Calculated properties

Al2AgLaSi (space group I4mm, no. 107) was studied in r2SCAN meta-GGA, where its electrons per atom (filled shells, La 5d) equals 2.3, its band centre from the Fermi level (filled shells, La 5d) equals -2.63 eV, its electrons per atom (filled shells, La 4f) equals 0.2, its band centre from the Fermi level (filled shells, La 4f) equals -1.90 eV, its electrons per atom (filled shells, Ag 4d) equals 9.7 and its band centre from the Fermi level (filled shells, Ag 4d) equals -6.22 eV.
C5H5N3OS (space group P2_1/c, no. 14) was studied in r²SCAN+rVV10, where its electrons per atom (filled shells, N 2p) equals 3.4, its band centre from the valence band top (filled shells, N 2p) equals -4.49 eV, its electrons per atom (filled shells, S 3p) equals 3.9 and its band centre from the valence band top (filled shells, S 3p) equals -2.53 eV.
Within r2SCAN meta-GGA, IrTiSr2O6 (space group Fm-3m, no. 225) is found to have an electrons per atom (filled shells, Ti 3d) of 2.1, a band centre from the Fermi level (filled shells, Ti 3d) of -4.82 eV, an electrons per atom (filled shells, Ir 5d) of 6.6, a band centre from the Fermi level (filled shells, Ir 5d) of -4.00 eV, an electrons per atom (filled shells, O 2p) of 5.1 and a band centre from the Fermi level (filled shells, O 2p) of -4.18 eV.
Ga2Pt3Ni3 (space group Pmmm, no. 47) was studied in r2SCAN meta-GGA, where its electrons per atom (filled shells, Ga 4p) equals 2.3 and its band centre from the Fermi level (filled shells, Ga 4p) equals -4.69 eV.
Within r2SCAN meta-GGA, InZn5Ba5 (space group P-6m2, no. 187) is found to have an electrons per atom (filled shells, In 5p) of 3.6 and a band centre from the Fermi level (filled shells, In 5p) of -0.62 eV.
Within r2SCAN meta-GGA, cuspidine-type Ga2Pr4O9 is found to have an electrons per atom (filled shells, Pr 5d) of 1.2, a band centre from the valence band top (filled shells, Pr 5d) of -1.83 eV, an electrons per atom (filled shells, Ga 4s) of 0.5, a band centre from the valence band top (filled shells, Ga 4s) of -4.89 eV, an electrons per atom (filled shells, Ga 4p) of 0.8 and a band centre from the valence band top (filled shells, Ga 4p) of -2.68 eV.
Within r2SCAN meta-GGA, Bi2Pd7SrP2 (space group C2/m, no. 12) is found to have an electrons per atom (filled shells, P 3p) of 3.8 and a band centre from the Fermi level (filled shells, P 3p) of -4.50 eV.
Within r2SCAN meta-GGA, Rh3EuC (space group Pm-3m, no. 221) is found to have an electrons per atom (filled shells, Eu 5d) of 1.9, a band centre from the Fermi level (filled shells, Eu 5d) of -2.90 eV, an electrons per atom (filled shells, Eu 4f) of 6.5, a band centre from the Fermi level (filled shells, Eu 4f) of -0.70 eV, an electrons per atom (filled shells, Rh 4d) of 8.1 and a band centre from the Fermi level (filled shells, Rh 4d) of -2.49 eV.
Within r2SCAN meta-GGA, Ca3SeO6 (space group R-3, no. 148) is found to have an electrons per atom (filled shells, Se 4p) of 1.4, a band centre from the valence band top (filled shells, Se 4p) of -5.75 eV, an electrons per atom (filled shells, O 2p) of 5.1 and a band centre from the valence band top (filled shells, O 2p) of -1.93 eV.
Within r²SCAN+rVV10, Rb4K3LiBr8 (space group R-3m) is found to have an electrons per atom (filled shells, Rb 4p) of 6.0, a band centre from the valence band top (filled shells, Rb 4p) of -8.82 eV, an electrons per atom (filled shells, K 3p) of 6.0, a band centre from the valence band top (filled shells, K 3p) of -11.35 eV, an electrons per atom (filled shells, Br 4p) of 5.8 and a band centre from the valence band top (filled shells, Br 4p) of -0.51 eV.
PtCsAtO6 (space group P312, no. 149) was studied in r2SCAN meta-GGA, where its electrons per atom (filled shells, O 2p) equals 4.8 and its band centre from the valence band top (filled shells, O 2p) equals -2.83 eV.
YCa5Te6 (space group C2/m, no. 12) was studied in r²SCAN+rVV10, where its electrons per atom (filled shells, Y 4d) equals 2.1, its electrons per atom (filled shells, Te 5s) equals 1.8, its band centre from the Fermi level (filled shells, Te 5s) equals -12.42 eV, its electrons per atom (filled shells, Te 5p) equals 5.2 and its band centre from the Fermi level (filled shells, Te 5p) equals -4.00 eV.
Zr4Ag3 (space group I4/mmm) was studied in r2SCAN meta-GGA, where its electrons per atom (filled shells, Zr 4d) equals 3.1, its band centre from the Fermi level (filled shells, Zr 4d) equals -1.57 eV, its electrons per atom (filled shells, Ag 4d) equals 9.7 and its band centre from the Fermi level (filled shells, Ag 4d) equals -5.39 eV.
Within r2SCAN meta-GGA, SrMgIn2 (space group Cmcm) is found to have an electrons per atom (filled shells, In 5s) of 1.4, a band centre from the Fermi level (filled shells, In 5s) of -5.47 eV, an electrons per atom (filled shells, In 5p) of 2.8 and a band centre from the Fermi level (filled shells, In 5p) of -2.09 eV.
Within r²SCAN+rVV10, C16H11CdIN2O (space group P-1) is found to have an electrons per atom (filled shells, C 2p) of 2.7, a band centre from the valence band top (filled shells, C 2p) of -5.53 eV, an electrons per atom (filled shells, O 2p) of 4.9, a band centre from the valence band top (filled shells, O 2p) of -4.05 eV, an electrons per atom (filled shells, I 5p) of 5.6 and a band centre from the valence band top (filled shells, I 5p) of -1.30 eV.
Within r²SCAN+rVV10, AlCuSe2 (space group P4_2/m, no. 84) is found to have an electrons per atom (filled shells, Cu 3d) of 9.8, a band centre from the valence band top (filled shells, Cu 3d) of -1.15 eV, an electrons per atom (filled shells, Al 3p) of 1.7, an electrons per atom (filled shells, Se 4p) of 4.6 and a band centre from the valence band top (filled shells, Se 4p) of -2.86 eV.
AuIr2Ca6 (space group Immm, no. 71) was studied in r2SCAN meta-GGA, where its electrons per atom (filled shells, Ir 5d) equals 8.8, its band centre from the Fermi level (filled shells, Ir 5d) equals -2.05 eV, its electrons per atom (filled shells, Au 5d) equals 9.8 and its band centre from the Fermi level (filled shells, Au 5d) equals -4.47 eV.
Within r²SCAN+rVV10, Ca2AuBi (space group P4/mmm) is found to have an electrons per atom (filled shells, Au 5d) of 9.9, a band centre from the Fermi level (filled shells, Au 5d) of -4.39 eV, an electrons per atom (filled shells, Bi 6s) of 1.8, a band centre from the Fermi level (filled shells, Bi 6s) of -11.03 eV, an electrons per atom (filled shells, Bi 6p) of 4.6 and a band centre from the Fermi level (filled shells, Bi 6p) of -2.40 eV.
Within r2SCAN meta-GGA, Gd5YN6 (space group C2/m) is found to have an electrons per atom (filled shells, N 2p) of 4.1 and a band centre from the Fermi level (filled shells, N 2p) of -2.08 eV.
Within r2SCAN meta-GGA, IrZr2P (space group P2_1/m, no. 11) is found to have an electrons per atom (filled shells, Zr 4d) of 3.0, a band centre from the Fermi level (filled shells, Zr 4d) of -2.49 eV, an electrons per atom (filled shells, Ir 5d) of 7.9, a band centre from the Fermi level (filled shells, Ir 5d) of -3.27 eV, an electrons per atom (filled shells, P 3p) of 3.8 and a band centre from the Fermi level (filled shells, P 3p) of -4.23 eV.
AuLaSi (space group P-6m2, no. 187) was studied in r2SCAN meta-GGA, where its electrons per atom (filled shells, Si 3p) equals 3.2 and its band centre from the Fermi level (filled shells, Si 3p) equals -2.41 eV.
CrTi5P6O24 (space group P1, no. 1) was studied in r²SCAN+U, where its electrons per atom (filled shells, Cr 3d) equals 4.0, its band centre from the valence band top (filled shells, Cr 3d) equals -4.10 eV, its electrons per atom (filled shells, Ti 3d) equals 2.1, its band centre from the valence band top (filled shells, Ti 3d) equals -3.79 eV, its electrons per atom (filled shells, P 3p) equals 1.0 and its band centre from the valence band top (filled shells, P 3p) equals -7.84 eV.
Within r²SCAN+rVV10, Ag7SbTe6 (space group R3) is found to have an electrons per atom (filled shells, Ag 4d) of 9.9, a band centre from the Fermi level (filled shells, Ag 4d) of -4.29 eV, an electrons per atom (filled shells, Sb 5s) of 1.9, a band centre from the Fermi level (filled shells, Sb 5s) of -9.00 eV, an electrons per atom (filled shells, Sb 5p) of 2.7 and an electrons per atom (filled shells, Te 5s) of 1.9.
Within r²SCAN+rVV10, CuInZrTe3 (space group Cmcm) is found to have an electrons per atom (filled shells, Cu 3d) of 9.8, a band centre from the Fermi level (filled shells, Cu 3d) of -3.03 eV, an electrons per atom (filled shells, In 5s) of 1.8, a band centre from the Fermi level (filled shells, In 5s) of -4.01 eV, an electrons per atom (filled shells, In 5p) of 1.2 and an electrons per atom (filled shells, Zr 4d) of 2.9.